[B3LYP] trigonal Ta₂BaO₆ (P3̄1m, #162): conventional cell volume = 145.0 Å³, number of formula units Z = 1
[DFT (PBEsol)] tetragonal Zn₂Pb₆TeSSe₆ (I4mm, #107): conventional cell volume = 849.3 Å³, number of atoms in the cell = 32, volume per atom = 26.54 Å³
[BLYP] orthorhombic PtIrW₂ (Cmmm, #65): conventional cell volume = 127.9 Å³, number of atoms in the cell = 8, volume per atom = 15.99 Å³
[r2SCAN meta-GGA] monoclinic TaSrH₇ (P2₁/m, #11): conventional cell volume = 178.2 Å³, number of atoms in the cell = 18
[r2SCAN+rVV10] SiO2 (Cmc21): conventional cell volume = 576.7 Å³, number of atoms in the cell = 36, volume per atom = 16.02 Å³
[EAM (force field)] rhombohedral Ni₂AlCo (R3m, #160) (remark: doubtful: it relaxed to a cell whose proportions differ from the given one's by over 8%): conventional cell volume (hexagonal axes, Z = 3) = 145.1 Å³
[DFT-LDA] orthorhombic SiGe (Pmma, #51): conventional cell volume = 82.41 Å³, number of formula units Z = 2
[HSE06 hybrid DFT] low-temperature Ru₂Ge₃: conventional cell volume (40 atoms) = 597.6 Å³
[Stillinger-Weber (force field)] rhombohedral Hg₄SSeTe₂ (R3m, #160): conventional cell volume (hexagonal axes) = 718.0 Å³, number of formula units Z = 3
[r2SCAN meta-GGA] Ag2GaAlO4 (P2/c): conventional cell volume = 919.2 Å³, number of formula units Z = 10
[DFT (PBEsol)] Mn2Fe4Al3Sn3 (Imm2): conventional cell volume (24 atoms) = 386.6 Å³
[DFT (PBE)] rhombohedral Al₂InYO₆ (R32, #155): conventional cell volume (hexagonal axes) = 309.6 Å³, number of atoms in the cell = 30